Calculated properties

According to r2SCAN with HSE06 band edges, O vacancy in Tb3ONSe2 [C2/m] (remark: further charges may be stable) has an emission linewidth at room temperature for hole capture by the +1 charge state of 0.48 eV. According to DFT-HSE06, CsLa(CO3)2 [C2/c, #15] has a calculated minimum direct energy gap of 6.08 eV and a calculated band gap in the presence of spin-orbit coupling of 6.08 eV.